r²SCAN run on SrMg2In3 in Cmcm finished: reflectance (λ = 450 nm) = 69 %, reflectance (λ = 550 nm) = 69 %, reflectance (λ = 633 nm) = 69 %, reflectance (λ = 650 nm) = 69 %
r²SCAN run on Sn2LaMg in I-42m, gold incorporated on the magnesium sublattice (AuMg), substituted fraction x = 1/8 finished: substitution energy = 0.20 eV